Simulation summary

SiSe2 in Ibam, at 4 GPa; SevenNet-l3i5+D3(BJ) (machine-learned potential) (remark: doubtful: it relaxed to a cell whose proportions differ from the given one's by over 8%); wavenumber of the lowest-lying optical phonon at the Brillouin zone centre (negative if imaginary) 71.47 1/cm
tetragonal AgGa2 in #123; r²SCAN; smallest gallium–gallium separation d_min 2.48 Å; shortest Ag–Ga distance 2.78 Å
rhombohedral Sr3LaAl8 in #160; r²SCAN; net magnetic moment μ 0.00 μB per atom
tetragonal Ta4NiAl in #124; r²SCAN; imaginary part of the dielectric constant due to interband transitions at 3 eV 17; imaginary part of the dielectric constant due to interband transitions at 5 eV 11
orthorhombic YPdGe in #44, neutral point defect V_Pd, 4d position, fractional coordinates 0, 0.23, 0.72, Pd-rich chemical potential; r²SCAN; formation energy of the unrelaxed defect 2.12 eV; change in net magnetic moment 0.0 μB
monoclinic CsGeF3 in #11; HSE06+BSE; binding energy of the lowest zero-momentum exciton 1.633 eV; energy of the lowest optically active exciton 3.277 eV; n at 589 nm including e–h interaction 1.774
Cu4Cd2Ge2SeSTe6 in Cm; N12; cell volume per atom 26.3 Å3/atom
TiTaMo6 in Amm2; r²SCAN; single-crystal elastic constant C44 72.8 GPa; single-crystal elastic constant C55 136 GPa; single-crystal elastic constant C66 74.4 GPa
monoclinic CaLaNiFeO6 in #7; r²SCAN+U; electric field gradient V_zz at Ca -1.92 ×10²¹ V/m²; asymmetry parameter of the electric field gradient at Ca 0.47; Ca quadrupolar coupling constant C_Q (absolute value) 1.89 MHz; highest nuclear quadrupole resonance frequency of calcium 0.396 MHz; electric field gradient V_zz at La -8.79 ×10²¹ V/m²; asymmetry parameter of the electric field gradient at La 0.58
orthorhombic Ca2SnS4 in #65, T = 600 K; r²SCAN+rVV10; 50% thermal conductivity accumulation frequency 63 1/cm; 90% thermal conductivity accumulation frequency 177 1/cm
Na3SiS3 in P21/c; r²SCAN shifted to the HSE06 gap; direct-transition absorption onset at α = 1 × 10⁴ cm⁻¹ 4.35 eV; calculated E_onset − E_g 0.41 eV; direct-transition absorption onset at α = 10 × 10⁴ cm⁻¹ 4.49 eV; absorption coefficient at 589 nm from direct transitions 0.00 per μm; photovoltaic efficiency limit of a 0.5 μm film from direct optical transitions 0.0 %
hexagonal Sc6MnIn2 in #189; r²SCAN; electric field gradient V_zz at Mn 4.84 ×10²¹ V/m²; asymmetry parameter of the electric field gradient at Mn 0.00; Mn quadrupolar coupling constant C_Q (absolute value) 38.6 MHz; highest nuclear quadrupole resonance frequency of manganese 11.6 MHz; electric field gradient V_zz at In 18.9 ×10²¹ V/m²; asymmetry parameter of the electric field gradient at In 0.00
orthorhombic TaSi (110) surface in #71, outermost layer Si, subsurface 2 Ta; r²SCAN; work function 4.86 eV
rhombohedral Y2N in #166; r²SCAN+rVV10; reflectivity at 450 nm 22 %; reflectivity at 550 nm 39 %; reflectivity at 633 nm 46 %; reflectivity at 650 nm 47 %
monoclinic K4Na2Si6O15 in #15, point defect V_Na; r²SCAN with HSE06 band edges; transition level ε(0/-) measured from the VBM 1.23 eV; transition level ε(0/-) measured down from the CBM 4.76 eV
tetragonal Co3Ni in #139, j: 0.45, double counting: fixed, bands: pbesol, kelvin: 600; PBEsol+DMFT at 600 K with J = 0.45 eV and a fixed double counting; percentage of magnetic-ion-derived states at the poorer edge of the DMFT gap E_g, reported as 0 if E_g is zero or set by a wide band 0.00 %
cubic CaYAl4 in #216; r²SCAN; yttrium 4d occupation number per atom 2.2; barycentre of the filled part of the Y 4d band referenced to the Fermi energy -1.87 eV; aluminum 3p occupation number per atom 2.4; barycentre of the filled part of the Al 3p band referenced to the Fermi energy -3.00 eV
triclinic C22H28Br2N4O2PdS2 in #2; r²SCAN+rVV10; electric field gradient V_zz at O -15.3 ×10²¹ V/m²; asymmetry parameter of the electric field gradient at O 0.11; O quadrupolar coupling constant C_Q (absolute value) 9.49 MHz; highest nuclear quadrupole resonance frequency of oxygen 2.84 MHz; electric field gradient V_zz at S 18.4 ×10²¹ V/m²; asymmetry parameter of the electric field gradient at S 0.30
cubic GaNbO4 in #216; PBEsol; K_0 91 GPa
tetragonal PtIr2Cu in #123; HSE06; wavenumber of the lowest-lying optical phonon at the Brillouin zone centre (negative if imaginary) 94.24 1/cm
a-La18.18Si18.18O63.64 (at.%), point defect F_O, mean value for the sites sampled; HSE06 (remark: this method failed its lab check; a learned potential made the glass; the carrier often lies away from the defect); transition level ε(+/0) measured from the VBM 5.03 eV; transition level ε(+/0) measured down from the CBM 0.80 eV; transition level ε(0/-) measured from the VBM 4.51 eV; transition level ε(0/-) measured down from the CBM 1.33 eV; transition level ε(+/-) measured from the VBM 4.77 eV; transition level ε(+/-) measured down from the CBM 1.06 eV
orthorhombic Ag2Te3 in #71; r²SCAN+rVV10; volume-normalized absorption cross section of a small nanosphere in water (400–700 nm) 34 μm²/μm³; volume-normalized absorption cross section of a small nanosphere in water (700–1350 nm) 1.3 μm²/μm³
orthorhombic Sr3Ti2VN6 in #59; PBEsol; cell volume per atom 13.9 Å3/atom
monoclinic MnSnS4 in #10; HSE06 (remark: doubtful: it includes the strain energy of another functional's geometry); enthalpy of formation -0.45 eV per atom